According to r²SCAN+U, FeMnF8 (Imm2) has a largest local moment of 3.21 μ_B, a μ_0M_s of 0.00 T and an energy of the lowest non-ferromagnetic order relative to the ferromagnetic state of -12.4 meV per magnetic atom.